[SG4] (112̄0)-oriented ZrYB₄ surface [P6/mmm], 4.8 Å thick film: WF = 3.48 eV
[PBEsol] Sn4P3 [R-3m], (10-14) surface: WF = 4.21 eV
[HSE06] TaWCo4 [P63mc], (10-10) surface, 8.1 Å film: WF = 4.42 eV
[r2SCAN] (001)-oriented W₃Ta surface [Cmcm], W3Ta-terminated, with W3Ta beneath: WF = 4.77 eV
[r2SCAN] (001)-oriented AgMg₃Ca₄ surface [P4/mmm], Mg-terminated, with Ca, Mg, Ca and Mg beneath: WF = 3.36 eV
[r2SCAN] (111̄)-oriented PdMnSb₆ surface [C2/m]: WF = 4.39 eV
[mBEEF] (100)-oriented AlCuNi₂ surface [I4/mmm], 9.3 Å thick film: WF = 4.72 eV
[r2SCAN] (100)-oriented Ni₈Co₄Fe surface [C2/m], 3.9 Å thick film: WF = 4.31 eV
[r2SCAN+rVV10] TaRu2 [Pnma], (100) surface: WF = 4.28 eV
[r2SCAN] (211)-oriented cubic Lu₂Ge₂O₇ surface: WF = 5.33 eV
[r2SCAN] (101̄0)-oriented Zn₂YbAs₂ surface [P3̄m1], ZnAs-terminated, with ZnAs beneath: WF = 5.51 eV
[r2SCAN] (101)-oriented ZnZrSc₂N surface [P4/mmm], ScZr-terminated, with ScZnN beneath: WF = 3.03 eV